When BaAl2HfO6 [R32] is calculated with DFT-PBE, the conventional cell volume (hexagonal axes, 30 atoms) is 335.7 Å³.
When Bi3KMg4 [R-3m] is calculated with PET-MAD-S 1.6 (machine-learned potential), the conventional cell volume (hexagonal axes) is 771.9 Å³ and the number of atoms in the cell is 24.
We ran PET-OMat-S (machine-learned potential) on face-centered cubic molybdenum and found that its conventional cell volume is 63.87 Å³, its number of atoms in the cell is 4 and its volume per atom is 15.97 Å³.
When NiPtTe10 [C2/m] is calculated with DFT-r2SCAN, the conventional cell volume is 708.4 Å³, the number of atoms in the cell is 24 and the volume per atom is 29.51 Å³.
When dihafnium silicide (Hf2Si) [I4/mcm] is calculated with TM, the conventional cell volume (Z = 4) is 218.5 Å³.
We ran DFT-r2SCAN on CaCuAl2 [Cmcm] and found that its conventional cell volume is 317.6 Å³ and its number of atoms in the cell is 16.
We ran DFT-r2SCAN on Ba8La [I4/mmm] and found that its conventional cell volume (18 atoms) is 1128 Å³ and its volume per atom is 62.68 Å³.
We ran vdW-DF3-opt2 on lithium tungstate-I and found that its conventional cell volume (hexagonal axes) is 1712 Å³ and its number of formula units Z is 18.